Computed values

- orthorhombic Ca$_2$AlSi$_2$ (calcium aluminum silicide) [Cmcm]: r2SCAN meta-GGA volume of the conventional unit cell 461.4 Å³, number of atoms in the cell 20
- Ga2AlN3 [Imm2]: rev-vdW-DF2 volume of the conventional unit cell 135.2 Å³, number of atoms in the cell 12
- monoclinic intermetallic Hf$_2$Mo [C2/m]: r2SCAN meta-GGA volume of the conventional unit cell 235.9 Å³, number of formula units Z 4
- orthorhombic Sb$_7$GaP$_2$As$_6$ [Pmm2]: DFT (PBEsol) volume of the conventional unit cell (16 atoms) 438.0 Å³, volume per atom 27.38 Å³
- trigonal NaCuCdS$_2$ (sodium copper cadmium sulfide) [P3m1]: AM05 volume of the conventional unit cell 98.96 Å³, number of formula units Z 1
- orthorhombic Nb$_2$CrMnP$_2$ (niobium chromium manganese phosphide) [Pmn2$_1$]: SevenNet-l3i5 (machine-learned potential) volume of the conventional unit cell (Z = 2) 161.5 Å³
- LiGaS2 [I-42d]: SevenNet-0 (machine-learned potential) volume of the conventional unit cell 327.3 Å³, number of atoms in the cell 16, volume per atom 20.45 Å³
- rhombohedral intermetallic SrCaPt$_3$Cu [R3m]: PET-OMat-S (machine-learned potential) volume of the conventional unit cell (hexagonal axes) 345.6 Å³, number of atoms in the cell 18